Within PBEsol+U, double perovskite ReFeCa<sub>2</sub>O<sub>6</sub> is found to have a static dielectric constant ε<sub>0</sub> of 26.3.